Simulation summary

We ran HSE06 hybrid DFT on Hg2Cd4S3Se3 (space group P3m1) (at 3 GPa) and found that its calculated band gap E$_g$ is 1.06 eV.